Simulation summary

GFN1-xTB (tight binding) run on 3R-NbS₂ in R3m, #160 finished: cell volume (hexagonal axes) = 143.0 Å³, number of formula units Z = 3
MACE-MPA-0 (machine-learned potential) run on CsLuSe₂ in P6₃/mmc, #194 finished: unit cell volume (Z = 2) = 254.3 Å³
r2SCAN run on Si₃C in P4̄m2, #115 finished: unit-cell volume = 58.80 Å³, number of atoms in the cell = 4
r2SCANh run on BeClF in Pna2₁, #33 finished: unit cell volume (Z = 4) = 218.9 Å³, volume per atom = 18.24 Å³
rMS-RPBEl run on SrInGaSe₄ in I222, #23 finished: unit-cell volume (14 atoms) = 415.4 Å³
r2SCAN run on Ca₅Zr₃Ge₇TeO₂₈ in P2/m, #10 finished: conventional cell volume = 479.2 Å³, number of atoms in the cell = 44, volume per atom = 10.89 Å³
r2SCAN+U run on LuBi3O6 in P1 finished: cell volume V (40 atoms) = 665.6 Å³
r2SCAN run on alpha-ThSi2-type LaSi2 in I41/amd finished: unit cell volume = 262.7 Å³, number of atoms in the cell = 12
EAM (force field) run on PdPb₂ in I4/mcm, #140 (remark: doubtful: it relaxed to a cell whose proportions differ from the given one's by over 8%) finished: unit cell volume (12 atoms) = 301.3 Å³
PBEsol run on Ti₃Ir₂NiAl₂Si in Amm2, #38 finished: volume of the conventional unit cell = 255.6 Å³, number of formula units Z = 2
r2SCAN run on MgHgS₂ in Pmc2₁, #26 finished: unit cell volume (8 atoms) = 194.2 Å³
PBE run on Sr₂FeNiO₆ in P4/mmm, #123 finished: volume of the conventional unit cell (10 atoms) = 113.3 Å³
PBE run on FeCoMn2 in F-43m finished: unit cell volume = 182.6 Å³, number of atoms in the cell = 16
MS-B86bl run on Sc₅Pt₄Sn in P4/mmm, #123 finished: cell volume = 189.6 Å³, number of formula units Z = 1
PBEsol run on Cd4FeOSe4 in I-4 finished: cell volume V = 477.6 Å³, number of atoms in the cell = 20, volume per atom = 23.88 Å³
r2SCAN run on Ag₂₄NiSb₇O₃₂ in C2, #5 finished: unit cell volume = 1746 Å³, number of formula units Z = 2, volume per atom = 13.64 Å³
r2SCAN+rVV10 run on Li₃GdF₆ in P4/nmm, #129 finished: unit cell volume = 205.2 Å³, number of atoms in the cell = 20
r2SCAN+rVV10 run on Li₂Y₂PaSe₆ in C2/m, #12 finished: volume of the unit cell = 557.3 Å³, number of formula units Z = 2
r2SCAN run on W₂GaB₂ in Pmmn, #59 finished: cell volume (Z = 2) = 110.9 Å³, volume per atom = 11.09 Å³
r2SCAN run on BaSi2B2O8 in Pnma finished: unit cell volume = 606.8 Å³, number of atoms in the cell = 52
WC run on LiHg₂AlSe₄ in I4̄, #82 finished: unit cell volume = 413.9 Å³, number of atoms in the cell = 16, volume per atom = 25.87 Å³
r2SCAN run on La₃As₂O₇Br in P4₂/mnm, #136 finished: unit cell volume (Z = 4) = 959.4 Å³
r2SCAN run on Li₄TlSbO₆ in C2/m, #12 finished: cell volume V = 244.1 Å³, number of atoms in the cell = 24
HSE12 run on Mg₂Rh₆C in Fm3̄m, #225 finished: unit cell volume (36 atoms) = 475.8 Å³, volume per atom = 13.22 Å³
LDA run on HgTe in P3221 (remark: doubtful: it relaxed to a cell whose proportions differ from the given one's by over 8%) finished: volume of the conventional unit cell = 159.6 Å³, number of formula units Z = 3
PBE run on MgZn4O5 in Cm finished: cell volume = 246.9 Å³, number of formula units Z = 2
LDA run on Ta₅V in P4/mmm, #123 finished: unit-cell volume = 99.28 Å³, number of formula units Z = 1
r2SCAN run on Ni₈Ga₇Ge in R3, #146 finished: volume of the unit cell (hexagonal axes) = 587.5 Å³, number of formula units Z = 3
r2SCAN run on NiAs-type FeN finished: volume of the conventional unit cell (Z = 2) = 34.68 Å³
PBEsol run on FeNi3 in I4/mmm finished: conventional cell volume = 84.65 Å³, number of atoms in the cell = 8
SevenNet-l3i5 (machine-learned potential) run on Ta₄SiC₂Sb in P6̄m2, #187 finished: conventional cell volume = 120.3 Å³, number of atoms in the cell = 8
r2SCAN run on K4Ge3Si16B4 in P-43n finished: conventional cell volume = 982.3 Å³, number of atoms in the cell = 54